When RuPt8 [I4/mmm] is calculated with r2SCAN, the unit-cell volume is 274.7 Å³, the number of atoms in the cell is 18 and the volume per atom is 15.26 Å³.
When silver copper sulfide [Pnma] is calculated with PET-OMAD-S (machine-learned potential), the unit-cell volume (Z = 4) is 201.7 Å³ and the volume per atom is 16.81 Å³.
We ran r2SCAN+D4 on Hg5Se3Te2 [Imm2] and found that its unit-cell volume is 628.4 Å³, its number of formula units Z is 2 and its volume per atom is 31.42 Å³.
We ran r2SCAN on Rb2PtCl2F4 [I4/mmm] and found that its unit-cell volume (18 atoms) is 370.1 Å³.
When BaSrF4 [Pmn21] is calculated with PET-MAD-S 1.6 (machine-learned potential), the unit-cell volume is 196.6 Å³, the number of formula units Z is 2 and the volume per atom is 16.38 Å³.
When Mg5STe4 [R3m] is calculated with r2SCAN, the unit-cell volume (hexagonal axes) is 941.6 Å³, the number of formula units Z is 3 and the volume per atom is 31.39 Å³.
When Ba2AgCuAs2 [P-6m2] is calculated with MS1, the unit-cell volume (6 atoms) is 159.8 Å³.
When RbNpCl6 [P-31c] is calculated with r2SCAN+U, the unit-cell volume is 548.8 Å³ and the number of atoms in the cell is 16.
We ran PBE on delafossite AuAlO2 [R-3m] and found that its unit-cell volume (hexagonal axes) is 135.8 Å³ and its number of formula units Z is 3.
We ran r2SCAN on Sr3Cu2Fe2O5Se2 [I4/mmm] and found that its unit-cell volume is 422.0 Å³, its number of formula units Z is 2 and its volume per atom is 15.07 Å³.
When LuGaYN3 [Imm2] is calculated with PBE, the unit-cell volume is 154.1 Å³, the number of formula units Z is 2 and the volume per atom is 12.84 Å³.
We ran PET-MAD-S 1.6 (machine-learned potential) on Fr4TlBr5 [I4] and found that its unit-cell volume is 947.3 Å³, its number of formula units Z is 2 and its volume per atom is 47.36 Å³.